formula	space group	method	result
CoPtPd₂	I4̄m2, #119	PBEsol+DMFT	max. long-lived d moment (PM state) 1.876 μ_B; max. instantaneous d moment 2.008 μ_B
Ti₃Ir₂NiAl₃	P6̄2m, #189	PBEsol+DMFT	max. long-lived d moment (PM state) 0.016 μ_B; max. instantaneous d moment 1.574 μ_B; QP mass enhancement 1.123
Co₃Ni₅B₈	Cm, #8	PBEsol+DMFT	max. long-lived d moment (PM state) 0.177 μ_B; max. instantaneous d moment 1.422 μ_B; QP mass enhancement 1.271